Computed values

Formula & Symmetry & Case & Functional & Result \\
\hline
tetragonal Cu$_{2}$HgI$_{4}$ & P$\bar{4}$2m & Hg$_{I}^{0}$, calculated in a cell of 28 atoms & DFT (PBEsol) & theoretical gap between the highest occupied and lowest unoccupied levels 0.000 eV \\
Cd7ZnSe5Te3 & P3m1 & neutral Cd vacancy (site 6 of 7), 48-atom cell & DFT (PBEsol) & theoretical gap between the highest occupied and lowest unoccupied levels 0.000 eV \\
Cd2HgSTe2 & I-4m2 & Sb substituting for S, 1 in 5 & PBEsol+D3(BJ) & theoretical gap between the highest occupied and lowest unoccupied levels 0.000 eV \\
orthorhombic GeSi$_{7}$ & Pmn2$_{1}$ & V$_{Si}^{0}$ (site 6 of 7), calculated in a cell of 32 atoms & DFT-LDA & theoretical gap between the highest occupied and lowest unoccupied levels 0.000 eV \\
triclinic AlBr$_{4}$ & P$\bar{1}$ & Li$_{i}^{0}$, calculated in a cell of 30 atoms & HSE06+D3(BJ) & theoretical gap between the highest occupied and lowest unoccupied levels 1.990 eV; total magnetization of the cell 1 μB; highest spin moment of any atom 0.372 μB \\
rock-salt PbSe & Fm$\bar{3}$m & N$_{Se}$, sublattice concentration 1/16 & SG4 & theoretical gap between the highest occupied and lowest unoccupied levels 0.000 eV \\
tetragonal Ga$_{5}$Al$_{3}$As$_{8}$ & P$\bar{4}$m2 & Sn$_{Ga}$ (site 2 of 2), sublattice concentration 1/20 & HSE06 hybrid DFT & theoretical gap between the highest occupied and lowest unoccupied levels 0.000 eV \\
CdHg3Se2Te2 & R3m & - & WC & theoretical gap between the highest occupied and lowest unoccupied levels 0.000 eV \\
pyrite-type PbO$_{2}$ & - & Se$_{O}$, sublattice concentration 1/16 & r²SCAN+rVV10 & theoretical gap between the highest occupied and lowest unoccupied levels 0.000 eV \\
tetragonal HfO$_{2}$ & P4$_{2}$/nmc & Co$_{Hf}$, 12.5% Co doping & HISS & theoretical gap between the highest occupied and lowest unoccupied levels 3.285 eV; total magnetization of the cell 5 μB; highest spin moment of any atom 3.365 μB \\
In6AlP2As5 & Cm & neutral In vacancy (site 3 of 6), 42-atom cell & HSE06 hybrid DFT & theoretical gap between the highest occupied and lowest unoccupied levels 0.000 eV \\
trigonal Zr$_{2}$Pt$_{3}$S$_{5}$Se$_{5}$ & P3m1 & - & HSE06+D3(BJ) & theoretical gap between the highest occupied and lowest unoccupied levels 0.133 eV; theoretical largest energy gap near the Fermi level 0.579 eV \\
triclinic SnGeSi$_{14}$ & P1 & - & GFN1-xTB (tight binding) & theoretical gap between the highest occupied and lowest unoccupied levels 0.021 eV \\
Cd2Hg3Zn3Te8 & P-4 & Al substituting for Zn (site 2 of 2), 1 in 6 & GAM & theoretical gap between the highest occupied and lowest unoccupied levels 0.000 eV \\
stannite Cu$_{2}$CdSnSe$_{4}$ & I$\bar{4}$2m & Pd$_{Cu}$, 10% Pd doping & HSE06 hybrid DFT & theoretical gap between the highest occupied and lowest unoccupied levels 0.000 eV \\
trigonal AlB$_{2}$P$_{3}$ & P3m1 & - & TM & theoretical gap between the highest occupied and lowest unoccupied levels 0.129 eV \\